Calculated properties

formula, space group, method, result
HfNi4P2, P42/mnm, r2SCAN, "mean linear CTE at 300 K 10.7 10⁻⁶/K; mean αL (300–1000 K) 11.6 10⁻⁶/K; αL (full QHA, 300 K) 11.4 10⁻⁶/K; electronic contribution to the thermal expansion coefficient 0.1 10⁻⁶/K; average Gruneisen parameter at 300 K 2.13; rate of pressure rise with temperature at constant volume at 300 K 6.7 MPa/K"
alpha-quartz-type GaAsO₄, -, r2SCAN, "mean linear CTE at 300 K 9.0 10⁻⁶/K; mean αL (300–1000 K) 10.6 10⁻⁶/K; αL (full QHA, 300 K) 9.3 10⁻⁶/K; average Gruneisen parameter at 300 K 0.46; rate of pressure rise with temperature at constant volume at 300 K 0.97 MPa/K; zero-point volume expansion 0.80 % of volume"